Calculated properties

DFT (LDA) predicts that NaClO3 (P213) has an energy of formation of -0.99 eV/atom. Measurements on it find a formation enthalpy of -365.8 kJ/mol (298 K). DFT-PBEsol predicts that Hg$_{2}$Zn$_{2}$Se$_{3}$Te (Cm) has an energy of formation of -0.37 eV/atom. RPA@r2SCAN predicts that BaSrNi$_{2}$O$_{6}$ (Fm-3m) has an energy of formation of -1.65 eV/atom. DFT-r2SCAN gives CaIn$_{2}$F$_{8}$ (C2/m) an energy of formation of -3.16 eV/atom.